| compound | space group | theory | result |
|---|---|---|---|
| Fe12Ge3As2 | R32 | r²SCAN | magnetisation 1.71 T; spin polarisation at Fermi level -42 % |
| K2B2Se7 | C2/c | r2SCAN+rVV10 | field gradient Vzz (K) 0.62 ×10²¹ V/m²; field gradient's asymmetry (K) 0.21; quadrupole coupling size (K) 0.909 MHz; highest NQR line (K) 0.458 MHz; field gradient Vzz (B) 0.23 ×10²¹ V/m²; field gradient's asymmetry (B) 0.81 |